Calculated properties

r2SCAN meta-GGA run on CrFeGaMn in I-4m2, #119 finished: magnetisation = 0.48 T, spin polarisation at Fermi level = -41 %
r2SCAN+rVV10 run on NpRb2Se4Y in P2/m, #10 finished: magnetisation = 0.19 T
r2SCAN meta-GGA run on Sc2Co3Ga in P63/mmc finished: magnetisation = 0.50 T, spin polarisation at Fermi level = -61 %
r2SCAN+U run on CaFeO6Pu in P-31c, #163 finished: magnetisation = 0.58 T
r2SCAN meta-GGA run on LaZn5Zr4 in P4/mmm, #123 finished: magnetisation = 0.010 T, spin polarisation at Fermi level = 2 %
r2SCAN meta-GGA run on CaCuGe in P63/mmc finished: magnetisation = 0.062 T, spin polarisation at Fermi level = -47 %
r2SCAN+rVV10 run on Sb2ScY3 in Immm, #71 finished: magnetisation = 0.18 T, spin polarisation at Fermi level = -14 %
r2SCAN meta-GGA run on Ni8PtV2 in C2/m, #12 finished: magnetisation = 0.22 T, spin polarisation at Fermi level = -34 %